With PBEsol, we obtain for In3P2As (space group C2, #5) a unit-cell volume (24 atoms) of 630.6 Å³.
With PBE, we obtain for Be2Hf (space group P6/mmm, #191) a unit cell volume of 39.36 Å³ and a number of formula units Z of 1.